DFT results

## V4Te7Se [P3m1]
HSEsol results
remark: another spin order may be lower
net magnetic moment: 5.52 μB/formula unit

## Ti2TaO6 [C2/m, No. 12]
r2SCAN+U results
magnetic moment per formula unit: 0.00 μB